Calculated properties

r2SCAN predicts that ThRhH6 (R-3m) has a colour CIELAB (L*) of 49, a colour CIELAB (a*) of 0.00, a colour CIELAB (b*) of 2 and a colour CIELAB (C*) of 2.

r2SCAN predicts that Ni3ZnB (Pmma, #51) has a colour CIELAB (L*) of 79, a colour CIELAB (a*) of 1, a colour CIELAB (b*) of 4 and a colour CIELAB (C*) of 4.